cubic Mn3Al (Pm-3m) by DFT (r2SCAN) → net magnetic moment 0.00 μB per formula unit